| compound | symmetry | theory | result |
|---|---|---|---|
| Zr4FePd | P4/mmm, #123 | GGA-PBEsol | unit-cell volume 110.5 Å³; number of atoms in the cell 6 |
| ordered Hf2.5Zr0.5CP | Amm2, #38 | GGA-PBEsol | unit-cell volume (20 atoms) 312.5 Å³; volume per atom 15.62 Å³ |
| Ga4P2AsSb | P-42m, #111 | MS2 | unit-cell volume 184.7 Å³; number of formula units Z 1 |
| BaRu2AsP | I4mm, #107 | r²SCAN | unit-cell volume 206.9 Å³; number of formula units Z 2 |
| TiWSi | P4/nmm | HISS | unit-cell volume 91.96 Å³; number of formula units Z 2 |
| NaSrBr3 | R-3, #148 | r²SCAN | unit-cell volume (hexagonal axes, Z = 6) 1024 Å³ |
| Sc6Zr2Ti | P4_2/mnm, #136 | r²SCAN | unit-cell volume 425.7 Å³; number of formula units Z 2 |
| Sn2SF2 | C2/m, #12 | rev-vdW-DF2 | unit-cell volume (Z = 4) 415.2 Å³ |